Computed values

1. spinel In2MgO4: DFT (r2SCAN) shear modulus 65 GPa, Young's modulus 170 GPa